Simulation summary

Compound, Symmetry, Method, Result
Cd7ZnSeTe7, "R3m, #160", DFT (PBEsol), cell volume (hexagonal axes) 1572 Å³; number of formula units Z 3
Zr2PdNi3Al2, P3m1, HISS, cell volume 119.8 Å³; number of formula units Z 1
Y2ZnSb, "Amm2, #38", r2SCAN-L, cell volume (8 atoms) 202.4 Å³; volume per atom 25.30 Å³
Ti2P4S, "P-6m2, #187", PET-OMAD-S (machine-learned potential), cell volume (Z = 1) 146.3 Å³
CuScSe2, "P3m1, #156", DFT (PBEsol), cell volume 81.34 Å³; number of atoms in the cell 4; volume per atom 20.33 Å³
Y2Cu3Al, "Cm, #8", MACE-MPA-0 (machine-learned potential), cell volume (12 atoms) 226.7 Å³
L10 NiCu, -, DFT-LDA, cell volume (2 atoms) 20.83 Å³
cadmium hafnate, "Cm, #8", SevenNet-0 (machine-learned potential), cell volume (Z = 4) 257.5 Å³; volume per atom 12.88 Å³
Ga8SnGeO16, "P-1, #2", r2SCAN meta-GGA, cell volume (26 atoms) 293.6 Å³
SrZrGeO5, "C2/c, #15", r2SCAN meta-GGA, cell volume (Z = 4) 452.2 Å³
W4Ru3, "R3m, #160", r2SCAN meta-GGA, "cell volume (hexagonal axes, 21 atoms) 319.0 Å³"
K3MgCoBiO6, C2, DFT (PBEsol), cell volume 323.6 Å³; number of formula units Z 2; volume per atom 13.48 Å³